DFT results

formula, space group, method, mdh* [m₀], valence-band effective DOS at 300 K [cm⁻³], energy spacing of the two uppermost valence bands [eV]
ordered Ga₀.₅Al₀.₅F₂, "C2/m, no. 12", r2SCAN+rVV10, 6.9, 4.5e+20, 1.01